DFT results

Task: estimate the r2SCAN result for Sr2AgTl (space group P2_1/m).
Answer: bulk modulus B_0 28 GPa

Q: What does r2SCAN shifted to the HSE06 gap give for La2Ag2O2SeS (space group P4mm)?
A: The real part of the refractive index at 589 nm with the electric field perpendicular to c is 2.71 and the index of refraction along c at a wavelength of 589 nm is 2.70.

Q: What does HSE06 + SOC give for BaCuSb (space group P6_3/mmc)?
A: The Seebeck coefficient S_a of the undoped material at room temperature is 24 uV/K, the Seebeck coefficient S_a of the undoped material at 600 K is 23 uV/K, the Seebeck coefficient S_a of the undoped material at 900 K is 21 uV/K, the thermopower S (undoped, c direction, 300 K) is -72 uV/K, the thermopower S (undoped, c direction, 600 K) is -56 uV/K and the thermopower S (undoped, c direction, 900 K) is -34 uV/K.

Task: estimate the r2SCAN with HSE06 band edges result for a film of largely disordered TlW on HfSiO4 (remark: a learned potential made the glass; doubtful).
Answer: Schottky barrier height for holes 4.505 eV

Q: What does LDA give for a (10-10)-oriented MgHf2Ni4Al surface (space group P-3m1) (slab thickness = 3.6 Å)?
A: The near-Fermi-level density of states (DOS, window half-width ≈ 0.2 eV) is 0.776 states/eV per atom.

Q: What does r2SCAN give for Pd2Au2Al (space group I4/mmm)?
A: The atomic volume is 16 Å³ per atom.

Q: What does r2SCAN give for a (310)-oriented Ti3Zn2N surface (space group P4_132)?
A: The specific surface energy is 2.1 J/m².

Task: estimate the r2SCAN result for Mg2FeRh3 (space group P4/mmm).
Answer: shear modulus of elasticity 80.4 GPa, Young's modulus E 205 GPa, lateral contraction ratio ν 0.27, ρ 8.02 g/cm^3, bulk modulus 149 GPa and universal elastic anisotropy (A_U) 0.19

Q: What does r2SCAN give for a (100)-oriented Co2Pt6B surface (space group Fm-3m)?
A: The specific surface energy is 1.9 J/m².

Task: estimate the r2SCAN+rVV10 result for BaAu2Te2 (space group Pnma).
Answer: electric field gradient V_zz at Ba 3.69 ×10²¹ V/m², asymmetry parameter η of the Ba EFG tensor 0.67, abs(C_Q) for Ba 21.1 MHz and highest pure quadrupole resonance frequency of barium 11.3 MHz

Q: What does r2SCAN+rVV10 give for La6Bi2Te3Se (space group C2/m)?
A: The shear modulus of elasticity is 30.8 GPa, the Young's modulus E is 78.8 GPa, the lateral contraction ratio ν is 0.28, the ρ is 7.04 g/cm^3, the bulk modulus is 59.1 GPa and the universal elastic anisotropy (A_U) is 2.6.

Q: What does r2SCAN give for Bi2MgS4 (space group C2/m)?
A: The average QTAIM charge of Bi is 1.36 e, the average QTAIM charge of Mg is 1.70 e and the average QTAIM charge of S is -1.11 e.

Q: What does r2SCAN+rVV10 give for Na2GaPuBr6 (space group R3)?
A: The net magnetization is 0.18 T.

Task: estimate the r2SCAN+rVV10 result for PdVTe6 (space group P-1).
Answer: mean Bader basin volume V_Bader of Pd 18.8 Å³, mean Bader basin volume V_Bader of V 11.6 Å³ and mean Bader basin volume V_Bader of Te 31.1 Å³

Q: What does r2SCAN give for Co4AgRu5 (space group P4/mmm) (+2% uniaxial strain along [100]) (remark: doubtful)?
A: The atomic volume is 13 Å³ per atom.

Task: estimate the r2SCAN+rVV10 result for CdInSbTe (space group R3m).
Answer: aa component of the lattice thermal conductivity tensor at room temperature (BTE with r2SCAN force constants) 5.42 W/mK, lattice thermal conductivity along the b axis at room temperature (BTE, r2SCAN) 5.42 W/mK, κ_L along c at room temperature (r2SCAN-BTE) 5.07 W/mK, mean free path above which phonons carry half of the heat at room temperature (Boltzmann transport, r²SCAN) 106.7 nm, direction-averaged phonon thermal conductivity of the isotopically pure crystal at room temperature from the Boltzmann transport equation with r2SCAN 5.36 W/mK and Γ_4ph/Γ_total of heat-carrying phonons at room temperature (r2SCAN, BTE) 25.7 %